Task: estimate the PBE0 result for a sulfur–niobium defect pair (S_O–Nb_Hf) in baddeleyite-type HfO2 (remark: some electrons of Nb_Hf–S_O(-2) may be the host's own; a level of Nb_Hf–S_O may be missing).
Answer: binding energy (positive if they attract) (Nb_Hf(-1) + S_O(-1) → Nb_Hf–S_O(-2)) 0.64 eV